- monoclinic Na4CoTeO6 (space group No. 13): r²SCAN+U rms atomic displacement of sodium per Cartesian direction at 0 K 0.063 Å, rms atomic displacement of cobalt per Cartesian direction at 0 K 0.041 Å, rms atomic displacement of tellurium per Cartesian direction at 0 K 0.029 Å, rms atomic displacement of oxygen per Cartesian direction at 0 K 0.054 Å
- PbZrO4 (space group I41/a): r2SCAN elastic shear modulus 41.9 GPa, Young modulus 116 GPa, Poisson coefficient 0.39, ρ 8.24 g/cm³, hydrostatic bulk modulus 169 GPa, universal elastic anisotropy index 5.6